DFT results

DFT-HSE06 gives a Ge substitutional on Si complexed with a S substitutional on C (GeSi–SC) in 4H-SiC a μ_spin(q = +2) of 0 μ_B, a μ_spin(q = +1) of 1 μ_B and a μ_spin(q = 0) of 0 μ_B.

r2SCAN+rVV10 gives Ni2Se3 (Pmmn) a theoretical density of 5.69 g/cc, a cohesive energy of the solid of 3.79 eV per atom and a density of states at the Fermi energy of 0.145 per eV per atom.

vdW-DF2 gives Zn₃CdSiO₆ (R3m, #160) (remark: doubtful: the gap is so narrow that the bands may be inverted) a m_h* (harmonic average over directions) of 4.287 m_0.

DFT-PBEsol gives Hf2TiSiC4 (P3m1) a mean atomic volume of 13.6 Å³ per atom.